Calculated properties

Task: estimate the a dielectric-dependent hybrid+SOC result for the yttrium scandate/calcium hafnate interface (substrate: CaHfO₃(001)).
Answer: valence-band offset (YScO₃ minus CaHfO₃) 0.569 eV, calculated E_g(YScO₃) 6.534 eV and calculated E_g(CaHfO₃) 6.698 eV

Q: What does HSE06+SOC give for Ge/Al0.5625Ga0.4375As0.6875P0.125Sb0.1875 on Ge(110)?
A: The valence-band offset (Ge minus Al₀.₅₆₂₅Ga₀.₄₃₇₅As₀.₆₈₇₅P₀.₁₂₅Sb₀.₁₈₇₅) is 0.649 eV, the calculated E_g(Ge) is 0.716 eV and the calculated E_g(Al₀.₅₆₂₅Ga₀.₄₃₇₅As₀.₆₈₇₅P₀.₁₂₅Sb₀.₁₈₇₅) is 1.487 eV.

Q: What does a dielectric-dependent hybrid+SOC give for β-Ga2O3/β-Al0.5In0.25Ga1.25O3 on β-Ga2O3(010) (remark: this method failed a lab check: barrier for holes)?
A: The valence-band offset (β-Ga₂O₃ minus β-Al₀.₅In₀.₂₅Ga₁.₂₅O₃) is -0.0993 eV.

Q: What does a dielectric-dependent hybrid+SOC give for β-Al0.75In0.25GaO3/β-Ga2O3 on β-Al0.25In0.25Ga1.5O3(001) (remark: this method failed a lab check: barrier for holes)?
A: The valence-band offset (β-Al₀.₇₅In₀.₂₅GaO₃ minus β-Ga₂O₃) is -0.0301 eV.

Q: What does HSE06+SOC give for the germanium/ZnS₀.₁₂₅Se₀.₈₁₂₅Te₀.₀₆₂₅ interface (substrate: Ge(110))?
A: The valence-band offset (Ge minus ZnS₀.₁₂₅Se₀.₈₁₂₅Te₀.₀₆₂₅) is 1.45 eV, the calculated E_g(Ge) is 0.716 eV and the calculated E_g(ZnS₀.₁₂₅Se₀.₈₁₂₅Te₀.₀₆₂₅) is 2.20 eV.

Q: What does a dielectric-dependent hybrid+SOC give for the β-Al₁.₂₅Ga₀.₇₅O₃/β-AlGaO₃ interface (substrate: β-Ga₂O₃(010)) (remark: this method failed a lab check: barrier for holes)?
A: The valence-band offset (β-Al₁.₂₅Ga₀.₇₅O₃ minus β-AlGaO₃) is -0.065 eV.

Task: estimate the HSE06+SOC result for GaAs0.625P0.375/Si0.09375Ge0.90625 on Ge(110).
Answer: valence-band offset (GaAs₀.₆₂₅P₀.₃₇₅ minus Si₀.₀₉₃₇₅Ge₀.₉₀₆₂₅) -0.649 eV, calculated E_g(GaAs₀.₆₂₅P₀.₃₇₅) 1.552 eV and calculated E_g(Si₀.₀₉₃₇₅Ge₀.₉₀₆₂₅) 0.749 eV

Q: What does HSE06+SOC give for the germanium/GaP₀.₇₅Sb₀.₂₅ interface (substrate: Ge(110))?
A: The valence-band offset (Ge minus GaP₀.₇₅Sb₀.₂₅) is 0.513 eV, the calculated E_g(Ge) is 0.716 eV and the calculated E_g(GaP₀.₇₅Sb₀.₂₅) is 1.530 eV.

Q: What does HSE06+SOC give for the aluminum nitride/In₀.₀₆₂₅Al₀.₂₅Ga₀.₆₈₇₅N interface (substrate: AlN(0001)) (remark: this method failed a lab check: barrier for holes)?
A: The valence-band offset (AlN minus In₀.₀₆₂₅Al₀.₂₅Ga₀.₆₈₇₅N) is -0.750 eV.

Task: estimate the a dielectric-dependent hybrid+SOC result for the β-Al₀.₅In₀.₅GaO₃/β-Al₀.₇₅Ga₁.₂₅O₃ interface (substrate: β-Ga₂O₃(010)) (remark: this method failed a lab check: barrier for holes).
Answer: valence-band offset (β-Al₀.₅In₀.₅GaO₃ minus β-Al₀.₇₅Ga₁.₂₅O₃) 0.212 eV

Task: estimate the HSE06+SOC result for the GaP₀.₇₅Sb₀.₂₅/gallium arsenide interface (substrate: GaAs(001)).
Answer: valence-band offset (GaP₀.₇₅Sb₀.₂₅ minus GaAs) 0.077 eV, calculated E_g(GaP₀.₇₅Sb₀.₂₅) 1.469 eV and calculated E_g(GaAs) 1.304 eV